## F₆LiNa₂Ti in P2₁/c
r²SCAN+U results
mean atomic volume: 11 Å³/atom

## NbPd2 in Immm, +2% uniaxial strain along [100]
r²SCAN results
mean atomic volume: 16 Å³/atom

## Sc₂Si₄Ta₂Ti in Pnma
r²SCAN results
mean atomic volume: 17 Å³/atom

## Al₅PSb₄ in I-4, under biaxial strain of +1.2% in the (001) plane
r²SCAN results
mean atomic volume: 28 Å³/atom

## InSeSn in R-3m
rev-vdW-DF2 results
mean atomic volume: 32 Å³/atom

## AlInO₃ in P6₃/mmc
HSE results
mean atomic volume: 11 Å³/atom

## CeZnSbO in P4/nmm
r²SCAN results
mean atomic volume: 21 Å³/atom

## Hf₂SeTe in P-6m2
GGA-PBEsol results
mean atomic volume: 21 Å³/atom